{"formula": "La6Bi3Te2Se", "sg": "C2/m", "xc": "r2SCAN+rVV10", "elastic tensor component C46 [GPa]": -10.4}
{"formula": "BiAuO₂", "sg": "No. 12", "xc": "DFT (r2SCAN)", "energy above the ground-state hull [meV/atom]": 89, "crystal binding energy relative to isolated atoms [eV per atom]": 3.62, "mass density [g/cm^3]": 10.02, "formation energy E_f calculated with spin–orbit coupling (SOC) [eV per atom]": -0.656}
{"formula": "Sr₂ZnAs₂", "sg": "No. 36", "xc": "r2SCAN and r2SCAN+rVV10", "static dielectric constant": 16.4}
{"formula": "La2PdIn2", "sg": "C2/m", "case": "(001) surface, 11.3 Å film", "xc": "r2SCAN+SOC", "DOS within ~0.2 eV of EF [states/eV per atom]": 0.899}
{"formula": "Ba2PtIn", "sg": "Amm2", "xc": "DFT (r2SCAN)", "computed band gap including spin-orbit coupling [eV]": 0.00}
{"formula": "Sc₆SeO₁₂", "sg": "No. 148", "case": "calculated at 300 K", "xc": "DFT (r2SCAN)", "frequency ω at which the normalized cumulative κL of 100 nm grains reaches 50% [cm-1]": 109, "frequency ω at which the normalized cumulative κL of 100 nm grains reaches 90% [cm-1]": 300}
{"formula": "Pb₂ZrSnO₆", "sg": "No. 123", "xc": "hybrid DFT (HSE06)", "computed band gap [eV]": 3.59}
{"formula": "non-crystalline gallium tin indium oxide (Sn/(Ga+Sn+In) = 0.4, In/(Ga+Sn+In) = 0.2)", "xc": "r2SCAN+rVV10", "remark": "a learned potential made the glass", "ρ [g/cm^3]": 6.23}
{"formula": "zincblende InP", "sg": "No. 216", "case": "C–S defect pair (CP–SP)", "xc": "hybrid DFT (HSE06)", "Eb for (C_P–S_P)× formed from C_P′ + S_P• (energy cost of separating the pair) [eV]": 0.31}
{"formula": "zincblende ZnSe", "case": "Zr-for-Zn substitution (ZrZn)", "xc": "r2SCAN with HSE06 band edges", "remark": "further charges may be stable", "(+1/+2) double donor level above the valence band [eV]": 1.35, "(+1/+2) double donor level below the conduction band [eV]": 1.07, "(0/+1) donor level above the valence band [eV]": 2.16, "(0/+1) donor level below the conduction band [eV]": 0.26}
{"formula": "Zr₂BeSi", "sg": "No. 11", "xc": "DFT (r2SCAN)", "total magnetic moment per atom [μ_B/atom]": 0.00}
{"formula": "HgCl₂", "sg": "No. 62", "case": "using the r2SCAN-rVV10 relaxed structure", "xc": "r2SCAN0", "computed band gap [eV]": 5.12, "experimental value": "band gap 4.4 eV"}
{"formula": "Ta₈W", "sg": "No. 139", "xc": "SevenNet-l3i5 (machine-learned potential)", "mean atomic volume [Å³ per atom]": 18.1}
{"formula": "B₂P₂N₂Br₄Cl₆", "sg": "No. 64", "xc": "r2SCAN+rVV10", "mean atomic volume [Å³ per atom]": 24.7}
{"formula": "SrY₂Al₉", "sg": "No. 166", "xc": "DFT (r2SCAN)", "intensity reflection coefficient at 450 nm [%]": 62, "intensity reflection coefficient at 550 nm [%]": 62, "intensity reflection coefficient at 633 nm [%]": 67, "intensity reflection coefficient at 650 nm [%]": 68}
{"formula": "Au₆In", "sg": "No. 123", "xc": "DFT (r2SCAN)", "real permittivity ε′ at 633 nm": -17, "ε2 at 633 nm": 6.8}
{"formula": "SbOCl", "sg": "No. 14", "xc": "r2SCAN shifted to the HSE06 gap", "direct absorption onset at α = 1 μm⁻¹ [eV]": 4.43, "computed excess of the optical onset over the energy gap [eV]": 0.21, "direct absorption onset at α = 10 μm⁻¹ [eV]": 4.60, "direct absorption coefficient at 589 nm [per μm]": 0.00, "ideal solar cell efficiency for a 0.5 μm thick absorber with direct absorption only [%]": 0.0}
{"formula": "Ni₂RhAl", "sg": "No. 123", "xc": "HISS", "remark": "doubtful: it relaxed to a cell whose proportions differ from the given one's by over 8%", "mean atomic volume [Å³ per atom]": 12.7}
{"formula": "Ca₄MgIn", "sg": "No. 12", "xc": "DFT (r2SCAN)", "remark": "metallic, and in good metals electrons carry most of the heat", "bulk-to-shear modulus ratio": 1.49, "longitudinal sound velocity vL [km/s]": 4.41, "transverse acoustic velocity [km/s]": 2.62, "mean sound velocity vm [km/s]": 2.91, "characteristic Debye temperature Θ [K]": 267, "minimal lattice thermal conductivity (k_min) [W/(m K)]": 0.51}
{"formula": "Ga4As3P", "sg": "P-43m", "case": "electrons", "xc": "PBEsol on HSE06 bands", "DOS effective mass including valley degeneracy at 300 K [m₀]": 0.086, "effective density of states N_eff at 300 K [×10¹⁹ per cm³]": 0.063, "S (model, 1e18 cm⁻³, 300 K) [μV K⁻¹]": -150, "modelled peak thermoelectric power factor at 300 K [μW/(cm K²)]": 21, "high-frequency dielectric constant": 10.6, "static relative permittivity": 12.6}
{"formula": "NaCeO(AsO₄)", "sg": "No. 15", "xc": "DFT (r2SCAN)", "E_form [eV per atom]": -2.40}
{"formula": "Na4LiReO6", "sg": "C2/m", "xc": "DFT (r2SCAN)", "effective mass of electrons at an angle of 16° to the normal of the (100) plane [m₀]": 1.8, "electron effective mass along b [m₀]": 2.0, "electron effective mass at 16° from the c axis [m₀]": 3.2}
{"formula": "rhombohedral BaBiO₃", "case": "Ba 3d photoelectron line, reference: barium, in space group 229", "xc": "DFT (r2SCAN)", "VBM-referenced binding energy (BE) [eV]": 779.29, "ΔBE [eV]": -1.21, "core-level binding energy shift due to initial-state effects [eV]": -2.82, "final-state screening contribution to the chemical shift [eV]": 1.60}
{"formula": "CaFePN", "sg": "No. 129", "case": "(1 0 0) surface plane, film thickness 3.6 Å", "xc": "r2SCAN+SOC", "remark": "doubtful", "electron work function [eV]": 3.47}